Computed values

We ran AM05 on GaHgMn₄C₂ in P6̄m2, #187 (ferromagnetic order) and found that its mean density of states in a window of roughly ±0.2 eV centred on E_F is 0.528 states/eV per atom, its electron spin polarization in an energy window around E_F is -16.88 % and its max. atomic spin moment m_s is 2.157 μB.

We ran DFT (r2SCAN) on Ba2Pt2Zn in Fdd2 and found that its average Ba Bader charge is 1.19 e, its average Pt Bader charge is -1.20 e and its average Zn Bader charge is 0.03 e.

We ran Hartree-Fock on NiGeO₃ in R32, #155 (R32 ordering, 88% unlike pairs) (remark: not the ground state) and found that its net magnetic moment μ is 0.40 μ_B/atom.

We ran DFT (PBEsol) on the neutral O vacancy (site 1 of 4) in Fe₂P₂O₇ in P2₁/c, #14 (44-atom simulation cell) and found that its total magnetic moment per cell is 32 μB and its max. atomic spin moment m_s is 3.522 μB.